DFT results

Fe₂Al (I4₁/amd) by r²SCAN -> normalized volume derivative of the magnetic moment, (V/M)(dM/dV) 0.74, hydrostatic bulk modulus 147 GPa
Y₆RuBi₂ (P6̄2m) by r2SCAN+rVV10 -> normalized volume derivative of the magnetic moment, (V/M)(dM/dV) -0.30, hydrostatic bulk modulus 63.4 GPa